## Ti2CS (P63/mmc)
HSEsol results
cell volume V: 95.52 Å³
number of atoms in the cell: 8

## monoclinic F6 Sn1 Zr1 (P2/c, monoclinic)
r2SCAN+rVV10 results
cell volume V (16 atoms): 214.9 Å³

## Mn2P2As3Cl3 (P31m)
rev-vdW-DF2 results
cell volume V (10 atoms): 211.0 Å³

## tetragonal Be1 Mg2 Te4 Zn1 (P4̄2m, tetragonal)
r2SCAN meta-GGA results
cell volume V (8 atoms): 235.9 Å³

## tetragonal Ga4 Pt1 Zn3 (P4/mmm, tetragonal)
HSE06 hybrid DFT results
cell volume V: 130.0 Å³
number of atoms in the cell: 8

## CrSnSeO4 (P1)
r2SCAN+U+rVV10 results
cell volume V: 832.9 Å³
number of atoms in the cell: 63

## orthorhombic I1 In1 (Cmcm, orthorhombic)
HSEsol results
cell volume V (8 atoms): 282.2 Å³

## Ni₂SiO₄ spinel
HSE06 hybrid DFT results
cell volume V (56 atoms): 520.8 Å³

## orthorhombic WP₂
SevenNet-l3i5 (machine-learned potential) results
cell volume V: 179.1 Å³
number of formula units Z: 4
volume per atom: 14.92 Å³

## NbNi3 (Pmmn)
vdW-DF3-opt2 results
cell volume V (Z = 2): 97.12 Å³

## monoclinic As2 Pd8 Pt1 (C2/m, monoclinic)
r2SCAN meta-GGA results
cell volume V: 336.6 Å³
number of atoms in the cell: 22
volume per atom: 15.30 Å³

## YSO (Cm)
DFT (PBEsol) results
cell volume V (Z = 4): 214.5 Å³